Formula, Space group, Theory, Average distance from the V site to its 6 nearest neighbors [Å]
Li3VO4, C2/m, DFT-PBEsol, 1.887